Calculations on Zr on Er's site in ErPO4 (I41/amd) with HSE06 (remark: 4f levels left out) yield a trap level E_t − E_v (+1/0) of 5.16 eV, a trap depth E_c − E_t (+1/0) of 2.92 eV and a trap level E_t − E_v (0/-1) of 7.86 eV.

With r2SCAN+U, we obtain for NiAuO2 (R-3m) a mean Bader charge on nickel atoms of 1.41 e, a mean Bader charge on gold atoms of 0.59 e and a mean Bader charge on oxygen atoms of -1.00 e.

Calculations on Co replacing Cu (CoCu) in Cu2InGaTe2Se2 (C2) (site 2b at 0 0.27 0.5) with r2SCAN+rVV10 with HSE06 band edges (remark: further charges may be stable) yield a number of singly occupied orbitals in the +1 charge state of 3 and a number of singly occupied orbitals in the 0 charge state of 2.

With r2SCAN+rVV10, we obtain for amorphous Si40Ge21Te39 (remark: a learned potential made the glass; this method failed its lab check; its conductivities tend to be low) an Allen–Feldman (AF) thermal conductivity at room temperature of 0.163 W/mK and a thermal diffusivity at room temperature of 0.125 mm²/s.

With r2SCAN, we obtain for CaAg6O8 (Pm-3) a magnetic moment per atom of 0.00 μ_B/atom.

With r2SCAN, we obtain for C54 TiSi2 (Fddd) (at 300 K) (remark: metallic, and in good metals electrons carry most of the heat; the lattice part leaves out scattering by electrons, so may be too high) a κ_e (Wiedemann–Franz, 300 K) of 66 W/mK, a κ_L,a of 29 W/mK, a κ_L,b of 25 W/mK and a lattice thermal conductivity along [001] of 39 W/mK. Measurements on it find a thermal conductivity of 0.46 W/(cm K) (orthorhombic) and a thermal conductivity of 46.4 W/(m K) (293 K).

Calculations on Cs2HgO2 (I4/mmm) with r2SCAN+rVV10 yield a m_e* in the ab plane of 1.3 m0 and an electron effective mass along [001] of 0.60 m0.

Calculations on the Sr2BN2I (210) surface (P21/m) (outermost layer 2 N, subsurface SrN2, from the bulk band edges) with HSE06 yield a conduction band minimum below the vacuum level of 1.34 eV.

With r2SCANh, we obtain for Li2Mn(CO3)2(O2) (P-1) a formation energy per atom of -1.60 eV per atom.

With r2SCAN, we obtain for SrPdAu2Ge (Imm2) (remark: metallic, and in good metals electrons carry most of the heat) a κ_e (Wiedemann–Franz, 300 K) of 23 W/mK, a K/μ of 4.21, a speed of sound (longitudinal) of 3.30 km/s, a transverse sound velocity of 1.40 km/s, an average elastic wave velocity v_m of 1.58 km/s, a Debye temperature θ_D of 171 K and a κ_L,min of 0.45 W/mK.

With r2SCAN, we obtain for Ac2UAs2N2 (C2/m) an electric field gradient V_zz at Ac of 14.5 ×10²¹ V/m², an EFG asymmetry parameter η at the Ac site of 0.42, an electric field gradient V_zz at U of 26.7 ×10²¹ V/m², an EFG asymmetry parameter η at the U site of 0.54, an electric field gradient V_zz at As of 1.82 ×10²¹ V/m² and an EFG asymmetry parameter η at the As site of 0.79.

With PET-MAD-S 1.6 (machine-learned potential), we obtain for Al7P2As3Sb2 (R3m) (-3% biaxial strain in the (10-10) plane) a wavenumber of the lowest-lying optical phonon at the Brillouin zone centre (negative if imaginary) of 34.21 cm^-1.